Crystal; Symmetry; Case; Method; Median mean free path (MFP) of heat-conducting phonons [nm]; Median heat-carrier speed [km s⁻¹]; Median relaxation time of heat-carrying phonons [ps]
YbBO3; R-3c; at 600 K; r2SCAN; 12; 2.8; 4.0